Simulation summary

Formula	Symmetry	System	Theory	Result
MgV3Si2O8	Cmcm	-	the RPA on the spins' coupling (on r2SCAN+U's orbitals)	lead of parallel spins by the RPA -277 meV per magnetic atom
CuPd₃O₈	C2/m	-	r2SCAN+rVV10	Curie Weiss temperature -78 K
Sc4MgAg	P4/mmm	-	DFT-r2SCAN	interband ε2 (3 eV) 7.6; interband ε2 (5 eV) 4.3
GaVF4	C2/c	-	r2SCAN+U	elastic constant (C11) 68.0 GPa; elastic constant (C12) 14.8 GPa; elastic constant (C13) 22.3 GPa; elastic constant (C22) 63.1 GPa; elastic constant (C23) 29.6 GPa; elastic constant (C33) 66.6 GPa
W2Mo2CrN5	P3m1	+0.75% uniaxial strain along [0001]	GAM	density of states within about 0.2 eV of the Fermi level 0.721 states/eV per atom; energy relative to the unstrained cell 0.868 meV/atom; uniaxial stress, positive in tension 4.165 GPa
ThSb	-	(110) slab, ~11 Å thick, outermost Th replaced by Gd	DFT-HSE06	density of states within about 0.2 eV of the Fermi level 0.455 states/eV per atom; spin polarisation near the Fermi level 20.68 %; largest spin moment on one atom 7.219 μB
Ca₃Ga₃NbSi₂O₁₄	P321	-	DFT-HSE06	calculated least direct gap 5.41 eV
C₈H₁₁N₅O₄	P-1	-	r2SCAN+rVV10	formation energy -0.42 eV/atom